Simulation summary

Ni2Sc8N8H (C2/m, #12) / r2SCAN, with independent particles / film k at 193 nm: 1.51 / thin-film refractive index (n) at λ = 193 nm: 2.23
Sr2Ir2Ge (Immm) / r2SCAN, with independent particles / film k at 193 nm: 1.60 / thin-film refractive index (n) at λ = 193 nm: 1.50 / film thickness required to reach an optical density of 3 at 193 nm: 68 nm
Li2InI3 (Cmcm, #63) / r2SCAN with the gap of HSE06, with independent particles / film k at 193 nm: 0.93 / thin-film refractive index (n) at λ = 193 nm: 1.46
Ca3Be2Ge4 (C2/m, #12) / r2SCAN, with independent particles / film k at 193 nm: 2.00 / thin-film refractive index (n) at λ = 193 nm: 1.38